In1 N2 Y1 (space group Pna21), (320) facet
functional: r2SCAN
surface energy: 1.4 J/m2

AgTeF5 (space group C2/c)
functional: r2SCAN
mean Bader charge (Ag): 0.84 e
mean Bader charge (Te): 2.77 e
mean Bader charge (F): -0.72 e